First-principles data

We ran r2SCAN-L on Ru<sub>2</sub>TaTiSi<sub>4</sub> (P4mm) and found that its volume of the conventional unit cell is 118.6 Å³ and its number of formula units Z is 1.
When Ba3IrO6 (R-3) is calculated with DFT-HSE06, the unit cell volume (hexagonal axes, Z = 3) is 526.8 Å³ and the volume per atom is 17.56 Å³.
We ran PET-MAD-S 1.6 (machine-learned potential) on Al<sub>2</sub>CuAg (R3m) and found that its volume of the conventional unit cell (hexagonal axes, Z = 3) is 181.3 Å³.
When AgLiO<sub>2</sub> (P2<sub>1</sub>/c) is calculated with r2SCAN+rVV10, the cell volume V (Z = 2) is 88.00 Å³ and the volume per atom is 11.00 Å³.
When Ni<sub>2</sub>Nb (Cmcm) is calculated with DFT-PBEsol, the cell volume V (12 atoms) is 153.5 Å³ and the volume per atom is 12.79 Å³.
We ran r2SCAN+rVV10 on rock-salt PbTe (Fm-3m) and found that its volume of the conventional unit cell (8 atoms) is 273.4 Å³.
We ran DFT-r2SCAN on Al<sub>2</sub>Ba (Fd-3m) and found that its cell volume V is 615.1 Å³, its number of formula units Z is 8 and its volume per atom is 25.63 Å³.
We ran PET-OMat-S (machine-learned potential) on RbAu4In2 (I4/mcm) and found that its cell volume is 691.0 Å³ and its number of atoms in the cell is 28.
When HfSe2 (Pca21) is calculated with DFT-PBEsol, the unit cell volume (Z = 4) is 265.9 Å³.
When In2GeS5 (P1) is calculated with DFT-HSE06, the conventional cell volume (8 atoms) is 230.6 Å³ and the volume per atom is 28.83 Å³.
We ran DFT-PBE on TaMo3 (Cmmm) and found that its conventional cell volume (Z = 2) is 130.9 Å³.
When TlRbSiS<sub>3</sub> (C2/m) is calculated with r2SCAN+rVV10, the volume of the conventional unit cell (Z = 4) is 664.8 Å³ and the volume per atom is 27.70 Å³.